At the r2SCAN level, Ag2SrBaPAs in Imm2 shows a mean electron effective mass of 0.05 electron masses. According to TM, Ga5ScB2N8 in P3m1 (remark: doubtful: the cell isn't fully relaxed) has a mean electron effective mass of 0.90 electron masses. According to r2SCAN, Ba4CaZr5O15 in Cmmm has a mean electron effective mass of 0.58 electron masses. At the r2SCAN level, Ga2Ca3Ge3O12 garnet shows a mean electron effective mass of 0.36 electron masses. At the r2SCAN level, strontium cerium zirconium nitride (Sr3Ce2ZrN6) in C2/m shows a mean electron effective mass of 0.72 electron masses. As measured, Kr (solid, Fm-3m) at ambient pressure has an electron mass of 0.5 m_e (from Wannier series of methyl iodide impurity, impurity absorption spectra). At the LDA level, Kr in Fm-3m (P = 4 GPa) shows a mean electron effective mass of 0.33 electron masses. At the r2SCAN level, GaSnIrS2 in Cm shows a mean electron effective mass of 0.33 electron masses. According to vdW-DF2, Ca2TeF2 in P-3m1 (-1% isotropic strain within the (11-20) plane) has a mean electron effective mass of 0.48 electron masses. At the TASK level, NaUO3 in Pm-3m (remark: doubtful) shows a mean electron effective mass of 2.57 electron masses. At the LDA level, C4H8N10O8 in P-1 (P = 2 GPa) (remark: doubtful) shows a mean electron effective mass of 4.33 electron masses. According to r2SCAN, Li2GeSe3 in Cc has a mean electron effective mass of 0.57 electron masses. According to r²SCAN+rVV10, barium praseodymium uranium arsenide (Ba3Pr2UAs6) in C2/m has a mean electron effective mass of 14.00 electron masses. At the r²SCAN+U+rVV10 level, manganese vanadium iodide (Mn2VI6) in C2/m shows a mean electron effective mass of 1.40 electron masses. At the r2SCAN level, sodium cobalt sulfide (NaCoS2) in P-3m1 shows a mean electron effective mass of 0.72 electron masses. At the r2SCAN level, Ce3PN5 in I4/mcm shows a mean electron effective mass of 8.30 electron masses. At the r2SCAN level, lead hafnium sulfide (PbHfS3) in Pnma shows a mean electron effective mass of 0.75 electron masses. According to r2SCAN, BiSr3O3Cl3 in Pnma has a mean electron effective mass of 6.90 electron masses. According to r²SCAN+rVV10, Cs6OCl4 in R-3c has a mean electron effective mass of 0.44 electron masses. At the non-SCC DFTB+LJ (tight binding) level, C46H54Si2 in P-1 (remark: doubtful) shows a mean electron effective mass of 8.45 electron masses. At the GAM level, TlMnAsI6 in P312 shows a mean electron effective mass of 0.65 electron masses. At the r2SCAN level, SnP2O7 in P21/c shows a mean electron effective mass of 0.72 electron masses. At the r²SCAN+rVV10 level, C8H10O4 in P-1 shows a mean electron effective mass of 4.00 electron masses. According to r²SCAN+D3(BJ)-ATM, scandium cadmium oxide (Sc2CdO4) in R3m has a mean electron effective mass of 0.50 electron masses. According to r2SCAN, NaH3As2O7 in C2/m has a mean electron effective mass of 0.55 electron masses.